First-principles data

## amorphous silicon aluminum oxynitride (Al/(Si+Al) = 0.05, N/(N+O) = 0.33)
r2SCAN+rVV10 results
remark: a learned potential made the glass; this method failed its lab check; its conductivities tend to be low
κAF(300 K): 1.03 W/(m K)
thermal diffusivity (300 K): 0.559 mm²/s

## monoclinic C1 Ga3 N3 Si1 (Pm, no. 6)
an optimally tuned hybrid with spin-orbit coupling results
calculated bandgap: 4.25 eV

## cubic Ni1 Si1 Ta1 (F-43m, no. 216)
hybrid DFT (HSE06) results
calculated bandgap: 0.00 eV

## PbBrI (P21/m)
optPBE-vdW results
calculated bandgap: 2.45 eV

## tetragonal Bi1 Cd1 F1 Sr1 (P4/nmm, no. 129), +2% [110] uniaxial strain, lateral dimensions fixed
hybrid DFT (HSE06) results
lowest zone-center optical phonon frequency (negative if imaginary): 45.17 cm⁻¹

## CaH2PbO2Br2 (Cm)
hybrid DFT (HSE06) results
enthalpy of formation: -1.60 eV per atom

## orthorhombic Ca1 Fe1 N3 (Pmma, no. 51)
DFT (r2SCAN) results
calcium 3d density of states at the Fermi energy per eV per calcium atom: 0.063
iron 3d density of states at the Fermi energy per eV per iron atom: 0.21
nitrogen 2p density of states at the Fermi energy per eV per nitrogen atom: 0.22

## monoclinic C1 Ge3 Si3 Sn1 (Pm, no. 6)
DFT (PBEsol) results
density of states within about 0.4 eV of the Fermi energy: 0.090 states/eV per atom

## trigonal Se (P3221)
revPBE+D3 results
remark: of the electrons alone, at long wavelengths
refr. index: 5.21
optical anisotropy Δn: 1.16
observed: refractive index 2.5 (hexagonal, in the basal plane, absorption-edge study), size of the birefringence 1.04 (trigonal)

## InNbTeO5(TeO3) (Pca21)
r2SCAN shifted to the HSE06 gap results
photon energy hν at the 1 per micron onset of direct absorption: 4.63 eV
calculated onset–gap separation (E_onset − E_gap): 0.66 eV
photon energy hν at the 10 per micron onset of direct absorption: 5.04 eV
optical absorption coefficient for vertical transitions at a wavelength of 589 nm: 0.00 per μm
limiting efficiency of a 0.5-micrometre-thick solar cell based on the direct absorption spectrum: 0.0 %

## rhombohedral Al8 Nb1 Zr3 (R3m, no. 160)
DFT (r2SCAN) results
density of states at the Fermi level: 0.41 per eV per atom

## Y4Co3Ge8 (Pmm2)
DFT (r2SCAN) results
average interband ε₂ between 800 and 2500 nm: 26